Simulation summary

formula & symmetry & method & remark & result \\
\hline
Cu16O7N & I-43m & r²SCAN & - & magnetic moment 0.00 μB/formula unit \\
Co4RuMnSc2C2 & I4/mmm, #139 & GGA-PBEsol & another spin order may be lower & net moment per formula unit 2.88 μB \\